Simulation summary

We ran PBEsol on zinc cyanamide (ZnCN<sub>2</sub>) (R-3m) and found that its mean electronic relative permittivity is 4.975, its mean lattice thermal conductivity at 300 K is 5.057 W/(m K), its lattice thermal conductivity across the c axis at 300 K is 4.082 W/(m K), its lattice thermal conductivity along the c axis at 300 K is 7.006 W/(m K), its mean lattice thermal conductivity at 300 K with a single isotope of each element is 5.091 W/(m K) and its long-wavelength refractive index (mean over directions) is 2.230.